DFT results

Crystal, Symmetry, Theory, Result, experiment
TiPdAs, P-62m, r2SCAN+rVV10, theoretical density 8.11 g/cm^3; decomposition energy (negative if stable) 31 meV atom⁻¹; atomisation energy per atom 4.94 eV per atom; N(EF) 0.13 per eV per atom, -
InPbRb, P4/nmm, r²SCAN, theoretical density 6.02 g/cm^3; decomposition energy (negative if stable) -5 meV atom⁻¹; atomisation energy per atom 2.29 eV per atom; N(EF) 0.21 per eV per atom, -
LiAs, P3221, r2SCAN+D4, theoretical density 3.81 g/cm^3; N(EF) 0.003 per eV per atom, "LiAs (monoclinic, P21/c): density 3.77 g/cm³ (X-ray)"
Lu2YCu, P4/mmm, r²SCAN, theoretical density 8.25 g/cm^3; decomposition energy (negative if stable) 64 meV atom⁻¹; atomisation energy per atom 4.25 eV per atom; N(EF) 1.06 per eV per atom, -
Ag2S4SnSr, I222, r²SCAN, theoretical density 4.75 g/cm^3; decomposition energy (negative if stable) -8 meV atom⁻¹; atomisation energy per atom 3.70 eV per atom, -
Be2Sc, P6/mmm, r²SCAN, theoretical density 2.53 g/cm^3; atomisation energy per atom 3.93 eV per atom; N(EF) 0.479 per eV per atom, -
La2MgHfO6, I4/m, GGA-PBE, theoretical density 7.22 g/cm^3; decomposition energy (negative if stable) 61 meV atom⁻¹; atomisation energy per atom 6.78 eV per atom, -
C2CdMg2Ti3, P3m1, r²SCAN, theoretical density 4.42 g/cm^3; decomposition energy (negative if stable) 12 meV atom⁻¹; atomisation energy per atom 4.81 eV per atom; N(EF) 0.29 per eV per atom, -
MgTiH4, P4/mmm, r²SCAN, theoretical density 2.64 g/cm^3; decomposition energy (negative if stable) 44 meV atom⁻¹; atomisation energy per atom 2.98 eV per atom, -
Y2Cu9Al8, R-3m, GGA-PBE, theoretical density 5.59 g/cm^3; decomposition energy (negative if stable) 29 meV atom⁻¹; atomisation energy per atom 3.91 eV per atom; N(EF) 0.39 per eV per atom, -
NaO4PrTi, Pmc2_1, r²SCAN, theoretical density 5.15 g/cm^3; decomposition energy (negative if stable) 134 meV atom⁻¹, -
NTeTh, I4/mmm, r2SCAN+rVV10, theoretical density 8.34 g/cm^3; atomisation energy per atom 6.29 eV per atom, -
KORb, F-43m, GGA-PBEsol, theoretical density 3.36 g/cm^3, -
PbTiO4, P2/c, r²SCAN, theoretical density 7.45 g/cm^3; decomposition energy (negative if stable) 9 meV atom⁻¹; atomisation energy per atom 5.28 eV per atom, -
HTB-ferric fluoride, -, r2SCAN+U, theoretical density 3.15 g/cm^3; decomposition energy (negative if stable) 16 meV atom⁻¹, "FeF3 (D0_12, R-3c): density 3.52 g/cm³"
RbSb2Zn2, I4/mmm, r2SCAN+rVV10, theoretical density 5.42 g/cm^3; decomposition energy (negative if stable) -8 meV atom⁻¹; atomisation energy per atom 2.29 eV per atom; N(EF) 0.20 per eV per atom, -
HPRuSr, P4/nmm, r2SCAN+rVV10, theoretical density 5.39 g/cm^3; decomposition energy (negative if stable) 4 meV atom⁻¹; atomisation energy per atom 4.57 eV per atom; N(EF) 0.22 per eV per atom, -
BCr2EuSi2, P4/mmm, GGA-PBE, theoretical density 6.13 g/cm^3; decomposition energy (negative if stable) 126 meV atom⁻¹; atomisation energy per atom 4.64 eV per atom; N(EF) 0.85 per eV per atom, -
NbTaZr2, Immm, r2SCAN+rVV10, theoretical density 9.51 g/cm^3; decomposition energy (negative if stable) 171 meV atom⁻¹; atomisation energy per atom 6.60 eV per atom; N(EF) 1.70 per eV per atom, -
CaMg4O5, C2/m, r²SCAN, theoretical density 3.52 g/cm^3; decomposition energy (negative if stable) 72 meV atom⁻¹; atomisation energy per atom 5.26 eV per atom, -
monoclinic perovskite bismuth manganese trioxide, C2/c, r2SCAN+U, theoretical density 8.30 g/cm^3; decomposition energy (negative if stable) 22 meV atom⁻¹, BiMnO3 (perovskite): density 8.43 g/cm³ (from unit-cell volume)
CuKSe, P6_3/mmc, r²SCAN, theoretical density 4.18 g/cm^3; atomisation energy per atom 3.23 eV per atom, -
Au3GaMg2, P-3m1, GGA-PBE, theoretical density 11.03 g/cm^3; decomposition energy (negative if stable) 32 meV atom⁻¹; atomisation energy per atom 2.92 eV per atom; N(EF) 0.29 per eV per atom, -
AuSnTi, F-43m, r²SCAN, theoretical density 9.45 g/cm^3; decomposition energy (negative if stable) 97 meV atom⁻¹; atomisation energy per atom 4.06 eV per atom; N(EF) 1.46 per eV per atom, -